Simulation summary

r2SCAN+U predicts that SrFe2(P2O7)2 [P-1] (at 600 K) has a cubic forces at classical thermal displacements percent of harmonic of 19, a four phonon percent of heat carrying phonons scattering of 23 and a tunnelling percent of conductivity of 39.

r2SCAN meta-GGA gives Ca2Ge7O16 [P-4b2, tetragonal] (temp. 600 K) a cubic forces at classical thermal displacements percent of harmonic of 19, a four phonon percent of heat carrying phonons scattering of 23 and a tunnelling percent of conductivity of 50.

r2SCAN+rVV10 predicts that rock-salt barium selenide (temp. 600 K) has a cubic forces at classical thermal displacements percent of harmonic of 27, a four phonon percent of heat carrying phonons scattering of 27 and a tunnelling percent of conductivity of 1.

r2SCAN+U predicts that Ca2NiWO6 [P21/c] (at 300 K) has a cubic forces at classical thermal displacements percent of harmonic of 15, a four phonon percent of heat carrying phonons scattering of 6 and a tunnelling percent of conductivity of 9.

r2SCAN+U gives Ni2SiP4O14 [C2/c, monoclinic] (temp. 600 K) a cubic forces at classical thermal displacements percent of harmonic of 18, a four phonon percent of heat carrying phonons scattering of 27 and a tunnelling percent of conductivity of 47.

r2SCAN meta-GGA predicts that Sn2MgCa3 [Ibam, orthorhombic] (temp. 300 K) has a cubic forces at classical thermal displacements percent of harmonic of 19, a four phonon percent of heat carrying phonons scattering of 8 and a tunnelling percent of conductivity of 7.

r2SCAN+rVV10 predicts that ordered CdSn0.5Si0.5As2 [I-42m, tetragonal] (temp. 300 K) has a cubic forces at classical thermal displacements percent of harmonic of 19, a four phonon percent of heat carrying phonons scattering of 16 and a tunnelling percent of conductivity of 1.

r2SCAN+rVV10 gives Hf2La2O5Te2 [I4/mmm, tetragonal] (temp. 300 K) a cubic forces at classical thermal displacements percent of harmonic of 16, a four phonon percent of heat carrying phonons scattering of 6 and a tunnelling percent of conductivity of 3.

r2SCAN meta-GGA predicts that Dy2Na2B2TeO10 [P21/c, monoclinic] (temp. 300 K) has a cubic forces at classical thermal displacements percent of harmonic of 14, a four phonon percent of heat carrying phonons scattering of 10 and a tunnelling percent of conductivity of 11.

r2SCAN+rVV10 predicts that chromium antimony triselenide [P21/m, monoclinic] (temp. 600 K) has a cubic forces at classical thermal displacements percent of harmonic of 26, a four phonon percent of heat carrying phonons scattering of 8 and a tunnelling percent of conductivity of 5.

r2SCAN+rVV10 predicts that spinel MnLu2Se4 (temp. 300 K) has a cubic forces at classical thermal displacements percent of harmonic of 20, a four phonon percent of heat carrying phonons scattering of 10 and a tunnelling percent of conductivity of 4.

r2SCAN meta-GGA gives Al8C3N4 [R-3m, rhombohedral] (temp. 600 K) a cubic forces at classical thermal displacements percent of harmonic of 19, a four phonon percent of heat carrying phonons scattering of 8 and a tunnelling percent of conductivity of 3.

r2SCAN meta-GGA gives AlCa3N3 [Cmce, orthorhombic] (temp. 600 K) a cubic forces at classical thermal displacements percent of harmonic of 21, a four phonon percent of heat carrying phonons scattering of 14 and a tunnelling percent of conductivity of 36.

r2SCAN+rVV10 gives potassium μ-oxo-bis(pentachlororuthenate(IV)) [I4/mmm, tetragonal] (temp. 300 K) a cubic forces at classical thermal displacements percent of harmonic of 17, a four phonon percent of heat carrying phonons scattering of 18 and a tunnelling percent of conductivity of 28.

r2SCAN+rVV10 predicts that AuBiO2 [P21/m, monoclinic] (temp. 300 K) has a cubic forces at classical thermal displacements percent of harmonic of 17, a four phonon percent of heat carrying phonons scattering of 10 and a tunnelling percent of conductivity of 4.

r2SCAN+rVV10 predicts that BeZnTe2 [Pmn21, orthorhombic] (temp. 300 K) has a cubic forces at classical thermal displacements percent of harmonic of 18, a four phonon percent of heat carrying phonons scattering of 9 and a tunnelling percent of conductivity of 0.00.

r2SCAN+U predicts that IrCoBiO6 [P42nm, tetragonal] (temp. 300 K) has a cubic forces at classical thermal displacements percent of harmonic of 14, a four phonon percent of heat carrying phonons scattering of 4 and a tunnelling percent of conductivity of 2.

r2SCAN+rVV10 predicts that MgBaSe2 [Pnma, orthorhombic] (temp. 300 K) has a cubic forces at classical thermal displacements percent of harmonic of 20, a four phonon percent of heat carrying phonons scattering of 11 and a tunnelling percent of conductivity of 15.

r2SCAN meta-GGA gives AuGeSiP3 [Cm, monoclinic] (temp. 600 K) a cubic forces at classical thermal displacements percent of harmonic of 25, a four phonon percent of heat carrying phonons scattering of 19 and a tunnelling percent of conductivity of 4.

r2SCAN meta-GGA predicts that strontium metasilicate [Pna21, orthorhombic] (temp. 600 K) has a cubic forces at classical thermal displacements percent of harmonic of 19, a four phonon percent of heat carrying phonons scattering of 23 and a tunnelling percent of conductivity of 20.

r2SCAN meta-GGA gives spinel MnCr2S4 [Fd-3m] (at 600 K) a cubic forces at classical thermal displacements percent of harmonic of 23, a four phonon percent of heat carrying phonons scattering of 9 and a tunnelling percent of conductivity of 4.

r2SCAN meta-GGA predicts that Sn7TiO16 [Immm, orthorhombic] (temp. 600 K) has a cubic forces at classical thermal displacements percent of harmonic of 19 and a four phonon percent of heat carrying phonons scattering of 8.

r2SCAN+U predicts that TiYSi2O7 [C2, monoclinic] (temp. 300 K) has a cubic forces at classical thermal displacements percent of harmonic of 13, a four phonon percent of heat carrying phonons scattering of 6 and a tunnelling percent of conductivity of 4.

r2SCAN+rVV10 gives PdK2BrCl3 [Amm2, orthorhombic] (temp. 300 K) a cubic forces at classical thermal displacements percent of harmonic of 23, a four phonon percent of heat carrying phonons scattering of 12 and a tunnelling percent of conductivity of 16.

r2SCAN+rVV10 gives Ba2SiTe2Se2 [P21/m] (at 300 K) a cubic forces at classical thermal displacements percent of harmonic of 19, a four phonon percent of heat carrying phonons scattering of 10 and a tunnelling percent of conductivity of 9.

r2SCAN+rVV10 gives Mg2CaSbAs [P3m1, trigonal] (temp. 600 K) a cubic forces at classical thermal displacements percent of harmonic of 27, a four phonon percent of heat carrying phonons scattering of 10 and a tunnelling percent of conductivity of 5.

r2SCAN meta-GGA predicts that Dy2OS2 [Pnma] (at 300 K) has a cubic forces at classical thermal displacements percent of harmonic of 16, a four phonon percent of heat carrying phonons scattering of 5 and a tunnelling percent of conductivity of 3.

r2SCAN+U predicts that NiSr4O6 [R-3c, rhombohedral] (temp. 300 K) has a cubic forces at classical thermal displacements percent of harmonic of 15, a four phonon percent of heat carrying phonons scattering of 4 and a tunnelling percent of conductivity of 9.

r2SCAN meta-GGA gives Bi2IrO6 [Pc] (at 300 K) a cubic forces at classical thermal displacements percent of harmonic of 15, a four phonon percent of heat carrying phonons scattering of 10 and a tunnelling percent of conductivity of 28.

r2SCAN+rVV10 predicts that Cr2MgTe4 [Fd-3m, cubic] (temp. 300 K) has a cubic forces at classical thermal displacements percent of harmonic of 18, a four phonon percent of heat carrying phonons scattering of 7 and a tunnelling percent of conductivity of 2.

r2SCAN meta-GGA predicts that MgCaF4 [C2/c, monoclinic] (temp. 600 K) has a cubic forces at classical thermal displacements percent of harmonic of 27, a four phonon percent of heat carrying phonons scattering of 15 and a tunnelling percent of conductivity of 35.

r2SCAN meta-GGA gives cobalt diarsenide [P21/c, monoclinic] (temp. 300 K) a cubic forces at classical thermal displacements percent of harmonic of 13, a four phonon percent of heat carrying phonons scattering of 5 and a tunnelling percent of conductivity of 1.